First-principles data

- Mn₂FeI₆ (C2/m, monoclinic): r2SCAN+U+rVV10 total spin moment 0.00 μB per formula unit
- RbCa₂PuCl₈ (P2/m, monoclinic): r2SCAN+U total magnetic moment 5.00 μB/formula unit
- Fe₇RhH (Cm, monoclinic): DFT (r2SCAN) total spin moment 19.74 μB per formula unit
- Na₂InIrS₄ (R3̄m, rhombohedral): DFT (r2SCAN) magnetic moment 0.00 μB/formula unit